{"compound": "Zr2TiPtS8", "space_group": "P2/m", "method": "rev-vdW-DF2", "cell volume [Å³]": 247.4, "number of formula units Z": 1, "volume per atom [Å³]": 20.62}
{"compound": "TiGe2O6", "space_group": "C2", "method": "GGA-PBE", "cell volume (18 atoms) [Å³]": 291.3}